Crystal	Space group	Case	Method	Remark	Result	experimental value
Cs2UF7	P21/c	(001) surface	r2SCAN+rVV10	-	specific surface energy 0.23 J m-2	-
RuCoCu2Al6	P3m1	neutral Cu vacancy (next to 8 Al and 3 Ru), 40-atom cell	HSE06	-	density of states N(E) averaged over approximately E<sub>F</sub> ± 0.4 eV 0.322 states/eV per atom	-
amorphous Si<sub>23.7</sub>B<sub>7.9</sub>K<sub>6</sub>O<sub>62.3</sub>	-	-	r2SCAN+rVV10	a learned potential made the glass	electronic dielectric constant 2.15; zero-frequency dielectric constant 4.92	-
CaSr<sub>2</sub>P<sub>2</sub>	Cmc2<sub>1</sub>	-	r2SCAN+rVV10	-	hole mass along the a-axis 0.30 mₑ; hole effective mass along c 1.7 mₑ; hole effective mass along b 2.6 mₑ	-
ScAuSrS<sub>3</sub>	P2<sub>1</sub>/m	-	HSE06	-	calculated fundamental gap including spin–orbit effects 0.12 eV	-
Sb<sub>4</sub>Te<sub>3</sub>Se<sub>3</sub>	Cm	start: r²SCAN	GW (G0W0@r2SCAN)	-	calculated energy band gap 0.10 eV	Sb2Se1.5Te1.5 (alloy): optical gap 0.09 eV (optical properties)
Y<sub>2</sub>CS	R3m	-1.5% isotropic strain within the (11-20) plane	MS1	-	strain energy per atom 6.722 meV per atom; average in-plane normal stress (+ tensile, − compressive) -3.660 GPa	-
Ba<sub>2</sub>O<sub>2</sub>H<sub>2</sub>IBr	P3m1	-	HSE06	-	calculated energy band gap 4.75 eV	-
VBiCaO<sub>5</sub>	P-1	-	r²SCAN	-	Bi quadrupolar coupling magnitude 731 MHz; max. NQR freq. (Bi) 120 MHz; EFG V<sub>zz</sub> (V) 2.97 ×10²¹ V/m²; V quadrupolar asymmetry parameter η<sub>Q</sub> 0.62; V quadrupolar coupling magnitude 3.74 MHz; max. NQR freq. (V) 0.768 MHz	-
Fe<sub>2</sub>Mn<sub>4</sub>GeSi	P-4m2	at a pressure of 8 GPa	PET-OMat-S (machine-learned potential)	-	frequency of the lowest Γ-point optical mode (negative values denote imaginary frequencies) 158.2 cm^-1	-
Au<sub>4</sub>Pd<sub>3</sub>Sr<sub>2</sub>	Fmmm	-	r²SCAN	-	ε<sub>2</sub> at 3 eV excluding the intraband (Drude) term 8.2; ε<sub>2</sub> at 5 eV excluding the intraband (Drude) term 5.5	-
BiSr<sub>4</sub>I<sub>5</sub>	C2/m	Fe<sub>Sr</sub> defect, lattice site 4i, frac. coords [0.5, 0, 0.76]	r2SCAN+rVV10 with HSE06 band edges	-	zero-phonon line (ZPL) for hole capture at q = -1 1.32 eV; Franck-Condon shift d<sub>FC</sub> for capture of a hole by a center of charge -1 0.35 eV; average phonon energy ⟨ħω⟩ for hole trapping at a defect of charge -1 16 meV; lower bound on the Huang–Rhys factor S for hole capture in charge state -1 21.9; classical barrier for nonradiative hole capture in charge state -1 0.67 eV; emission peak energy for radiative hole capture in charge state -1 0.97 eV	-
C14H9IN2	P-1	-	r2SCAN+rVV10 shifted to the HSE06 gap	-	refractive index n at 28° from [100] (λ = 589 nm) 1.63; refractive index n at 22° from [010] (λ = 589 nm) 2.04; 589 nm refractive index for polarization 26° off the c-axis 2.61	-
Sr<sub>2</sub>GeO<sub>4</sub>	Fddd	temp. 600 K	r²SCAN	-	a-axis lattice thermal conductivity 2.4 W m⁻¹ K⁻¹; κ<sub>L</sub> along b 2.9 W m⁻¹ K⁻¹; lattice thermal conductivity κ<sub>l</sub> in the c direction 2.5 W m⁻¹ K⁻¹	-
PtCo<sub>5</sub>Ir<sub>2</sub>Ru<sub>2</sub>	C2/m	-	r²SCAN	doubtful: it includes the strain energy of another functional's geometry	E<sub>f</sub> 0.11 eV per atom	-
Al<sub>2</sub>AuPtSr	P4/nmm	-	r²SCAN	-	second-order elastic constant C<sub>11</sub> 128 GPa; second-order elastic constant C<sub>12</sub> 61.5 GPa; second-order elastic constant C<sub>13</sub> 88.8 GPa; second-order elastic constant C<sub>33</sub> 122 GPa; second-order elastic constant C<sub>44</sub> 33.0 GPa; second-order elastic constant C<sub>66</sub> 15.9 GPa	-